Computed values

HSE run on TaPd (P4/nmm, No. 129) finished: volume = 16 Å³ per atom
r²SCAN run on Sr3RhIn3Sn2 (P-62m, No. 189) finished: mean Bader charge (Sr) = 1.32 e, mean Bader charge (Rh) = -1.15 e, mean Bader charge (In) = -0.12 e, mean Bader charge (Sn) = -1.24 e